Calculations on sodium erbium scandium selenide (Na3ErSc2Se6) in C2/m, monoclinic with r²SCAN yield a closest Sc–Se contact distance of 2.73 Å, a closest Er–Se contact distance of 2.82 Å and a closest Na–Se contact distance of 2.94 Å.

Calculations on the Pt-In compound PtIn4 in I4/mmm, tetragonal with r²SCAN yield a closest Pt–In contact distance of 2.76 Å.

With r²SCAN, we obtain for barium copper gallium germanide (BaCu2GaGe) in P4/nmm, tetragonal a closest Cu–Ge contact distance of 2.51 Å, a closest Cu–Ga contact distance of 2.55 Å and a closest Ba–Ge contact distance of 3.37 Å.

With r²SCAN, we obtain for the Mg-Hf-Pt compound MgHf2Pt9 in P4/mmm, tetragonal a closest Hf–Pt contact distance of 2.78 Å, a closest Mg–Pt contact distance of 2.80 Å and a minimum Pt–Pt interatomic distance of 2.80 Å.

With r²SCAN, we obtain for europium magnesium niobium oxide (Eu2MgNbO6) in P21/c, monoclinic a closest Nb–O contact distance of 1.99 Å, a closest Mg–O contact distance of 2.07 Å and a closest Eu–O contact distance of 2.38 Å.

Calculations on AmAtF in P4/nmm, tetragonal with r2SCAN+rVV10 yield a closest Am–F contact distance of 2.53 Å and a closest Am–At contact distance of 3.43 Å.

With r2SCAN+rVV10, we obtain for Si2C3H6Cl4 in P-1, triclinic a closest C–H contact distance of 1.09 Å, a closest Si–C contact distance of 1.84 Å and a closest Si–Cl contact distance of 2.05 Å.

With r²SCAN, we obtain for cerium uranium neptunium nitride (Ce2UNpN6) in P21/c, monoclinic a closest Np–N contact distance of 2.08 Å, a closest U–N contact distance of 2.10 Å and a closest Ce–N contact distance of 2.42 Å.

Calculations on the Sc-Zr-Ni-Ga compound ScZrNi4Ga2 in P-6m2, hexagonal with r²SCAN yield a closest Ni–Ga contact distance of 2.42 Å, a closest Zr–Ni contact distance of 2.66 Å and a closest Sc–Ni contact distance of 2.70 Å.

Calculations on Ba6AsSe3S2 in C2/m with r2SCAN+rVV10 yield a closest Ba–S contact distance of 3.21 Å, a closest Ba–Se contact distance of 3.23 Å and a closest Ba–As contact distance of 3.32 Å.

With r²SCAN, we obtain for the Ba-Pd-Al compound BaPdAl in Pbcm, orthorhombic a closest Pd–Al contact distance of 2.60 Å and a closest Ba–Pd contact distance of 3.20 Å.

With r2SCAN+rVV10, we obtain for NaTl2SbCl6 in P21/c, monoclinic a closest Sb–Cl contact distance of 2.65 Å, a closest Na–Cl contact distance of 2.73 Å and a closest Tl–Cl contact distance of 3.17 Å.

Calculations on FePt2Al4 in R-3m with r²SCAN yield a closest Pt–Al contact distance of 2.53 Å and a closest Fe–Al contact distance of 2.61 Å.

With r²SCAN, we obtain for bismuth molybdenum oxide (Bi2MoO6) in Pbca, orthorhombic a closest Mo–O contact distance of 1.88 Å and a closest Bi–O contact distance of 2.21 Å.

With r²SCAN, we obtain for cobalt manganese sulfide (Co3Mn3S8) in R-3m, rhombohedral a closest Co–S contact distance of 2.28 Å and a closest Mn–S contact distance of 2.34 Å.

Calculations on Ba3AgTa2O9 in C2/m with r²SCAN yield a closest Ta–O contact distance of 1.90 Å, a closest Ag–O contact distance of 2.10 Å and a closest Ba–O contact distance of 2.84 Å.

Calculations on the Fe-Pt compound Fe3Pt in Fm-3m, cubic with r²SCAN yield a minimum Fe–Fe interatomic distance of 2.56 Å and a closest Fe–Pt contact distance of 2.56 Å.

Calculations on lithium magnesium osmium hydride (LiMg2OsH7) in P63/mmc, hexagonal with r²SCAN yield a closest Os–H contact distance of 1.69 Å, a closest Mg–H contact distance of 1.85 Å and a closest Li–H contact distance of 2.12 Å.

With r²SCAN, we obtain for the Co-Pd-Au compound CoPd6Au in P4/mmm, tetragonal a closest Co–Pd contact distance of 2.70 Å, a minimum Pd–Pd interatomic distance of 2.70 Å and a closest Pd–Au contact distance of 2.76 Å.

With r²SCAN, we obtain for rhodium ruthenium fluoride (RhRuF6) in R-3, rhombohedral a closest Ru–F contact distance of 1.98 Å and a closest Rh–F contact distance of 2.00 Å.

Calculations on barium neodymium titanium oxide (BaNd2Ti3O10) in Cmcm, orthorhombic with r²SCAN yield a closest Ti–O contact distance of 1.75 Å, a closest Nd–O contact distance of 2.41 Å and a closest Ba–O contact distance of 2.66 Å.

With r²SCAN, we obtain for the Sr-Pt-Ag compound Sr2PtAg in Amm2, orthorhombic a closest Pt–Ag contact distance of 2.83 Å, a closest Sr–Ag contact distance of 3.21 Å and a closest Sr–Pt contact distance of 3.25 Å.

With r2SCAN+rVV10, we obtain for Nb3SeBr3Cl4 in P3m1, trigonal a closest Nb–Cl contact distance of 2.42 Å, a closest Nb–Se contact distance of 2.51 Å and a closest Nb–Br contact distance of 2.67 Å.

With r2SCAN+rVV10, we obtain for lead telluride (Pb2Te3) in C2/c, monoclinic a minimum Te–Te interatomic distance of 2.80 Å and a closest Pb–Te contact distance of 3.14 Å.